Computed values

Formula	Symmetry	System	Method	Remark	Result
Sc₄AgAl₃	P4/mmm	-	r²SCAN	-	L* value 80; a* 0.00; CIELAB b* (+ yellow, − blue) 4; C*_ab 4
CaYAu₂In₄	Amm2	-	r²SCAN	-	E_f -0.64 eV per atom
Sm₂CrNiSi₄	Pmmn	double counting: fixed, bands: r2scan, kelvin: 600	r²SCAN+DMFT at 600 K with a fixed double counting	4f levels left out	minimum of the magnetic-ion character at the VBM and at the CBM (DMFT, 0 if gapless or if the gap is set by a wide band) 0.00 %
La₅Pt₂In	I4/mcm	-	r²SCAN	-	elastic constant C11 66.9 GPa; elastic constant C12 55.6 GPa; elastic constant C13 35.8 GPa; elastic constant C33 58.3 GPa; elastic constant C44 15.5 GPa; elastic constant C66 16.3 GPa